First-principles data

r2SCAN gives Hf<sub>8</sub>C<sub>4</sub>ON<sub>3</sub> in R-3m a number of electrons in occupied 5d states per Hf atom of 2.5, a barycentre of the filled part of the Hf 5d band referenced to the Fermi energy of -4.42 eV, a number of electrons in occupied 2p states per C atom of 3.4, a barycentre of the filled part of the C 2p band referenced to the Fermi energy of -3.96 eV, a number of electrons in occupied 2p states per O atom of 4.9 and a barycentre of the filled part of the O 2p band referenced to the Fermi energy of -7.13 eV.
r2SCAN gives cubic SrTcO<sub>3</sub> a number of electrons in occupied 4d states per Tc atom of 4.8, a centre of gravity of the occupied Tc 4d states with respect to the top of the valence band of -4.07 eV, a number of electrons in occupied 2p states per O atom of 5.1 and a centre of gravity of the occupied O 2p states with respect to the top of the valence band of -4.43 eV.
r2SCAN+U gives K<sub>2</sub>TlFeF<sub>6</sub> in P2<sub>1</sub>/c a number of electrons in occupied 3d states per Fe atom of 5.5, a centre of gravity of the occupied Fe 3d states with respect to the top of the valence band of -5.71 eV, a number of electrons in occupied 2p states per F atom of 5.7 and a centre of gravity of the occupied F 2p states with respect to the top of the valence band of -2.72 eV.
r2SCAN+rVV10 predicts that Ba<sub>3</sub>PtSb<sub>2</sub> in Pnma has a number of electrons in occupied 5p states per Sb atom of 4.6 and a centre of gravity of the occupied Sb 5p states with respect to the top of the valence band of -1.89 eV.
r2SCAN gives AgSbF<sub>7</sub> in Pnma a number of electrons in occupied 4d states per Ag atom of 9.3, a centre of gravity of the occupied Ag 4d states with respect to the top of the valence band of -1.81 eV, a number of electrons in occupied 5s states per Sb atom of 0.6, a centre of gravity of the occupied Sb 5s states with respect to the top of the valence band of -8.04 eV, a number of electrons in occupied 5p states per Sb atom of 0.8 and a centre of gravity of the occupied Sb 5p states with respect to the top of the valence band of -4.84 eV.
r2SCAN+rVV10 predicts that ordered HgTe<sub>0.8</sub>Se<sub>0.2</sub> in R3m has a number of electrons in occupied 5d states per Hg atom of 10, a barycentre of the filled part of the Hg 5d band referenced to the Fermi energy of -7.08 eV, a number of electrons in occupied 5s states per Te atom of 1.9, a barycentre of the filled part of the Te 5s band referenced to the Fermi energy of -11.38 eV, a number of electrons in occupied 5p states per Te atom of 4.8 and a barycentre of the filled part of the Te 5p band referenced to the Fermi energy of -2.52 eV.
r2SCAN gives YPd<sub>6</sub>Sn<sub>4</sub> in P-6m2 a number of electrons in occupied 5p states per Sn atom of 2.7 and a barycentre of the filled part of the Sn 5p band referenced to the Fermi energy of -3.63 eV.
r2SCAN gives strontium stannate (SrSnO<sub>3</sub>) in P4/mbm a number of electrons in occupied 5s states per Sn atom of 0.6, a centre of gravity of the occupied Sn 5s states with respect to the top of the valence band of -6.66 eV, a number of electrons in occupied 5p states per Sn atom of 0.9, a centre of gravity of the occupied Sn 5p states with respect to the top of the valence band of -3.77 eV, a number of electrons in occupied 2p states per O atom of 5.2 and a centre of gravity of the occupied O 2p states with respect to the top of the valence band of -1.79 eV.